DFT results

When DyTaO4 (P-1) is calculated with r²SCAN (remark: 4f moments left out), the total magnetic moment is 0.00 μB/formula unit. When La₂FeNi₉ (Immm) is calculated with r²SCAN, the magnetic moment is 5.84 μB/formula unit. We ran r2SCAN+rVV10 on Mo₂OBr₂Cl₄ (P1̄) and found that its total magnetic moment is 0.00 μB per formula unit. When RuWO₅ (P2₁) is calculated with r2SCAN+rVV10, the net magnetic moment per formula unit is 0.00 μB. When Ag₂MgSiSe₄ (I4̄2m) is calculated with r2SCAN+rVV10, the net magnetic moment per formula unit is 0.00 μB. When NaYFe₂O₆ (P2₁) is calculated with r2SCAN+U, the total spin moment is 0.00 μB per formula unit. We ran r2SCAN+U on CaMnSi₂O₆ (C2) and found that its net magnetic moment is 0.00 μB/formula unit. When Pa₂C (P3̄m1) is calculated with r²SCAN (remark: the magnetic order is undecided), the net moment is 1.14 μB/formula unit.